DFT results

| crystal | space group | theory | unit-cell volume (24 atoms) [Å³] |
|---|---|---|---|
| GaCuLi2P2 | I-42d | r2SCAN+rVV10 | 353.8 |